Calculated properties

Zr4Co2In3Sn2 in P2/m by r2SCAN -> states at Fermi level with spin-orbit coupling 0.45 per eV per atom
Y-Mg-Pd-Cu compound Y3Mg3PdCu2 in P-62m by r2SCAN -> highest phonon energy 35 meV
chalcopyrite CuBSe2 in I-42d, B on Se's site by r²SCAN with HSE06 band edges (remark: further charges may be stable) -> emission width at 300 K (hole capture at charge -2) 0.44 eV
Sc-Ti-Pt compound Sc4TiPt5 in P4/mmm by r2SCAN -> nearest neighbours (Ti–Pt) 2.72 Å, nearest neighbours (Sc–Pt) 2.83 Å